Simulation summary

[rev-vdW-DF2] monoclinic C2Br4 (P21/c), P = 2 GPa (remark: doubtful): directionally averaged hole effective mass (harmonic mean) = 1.807 m₀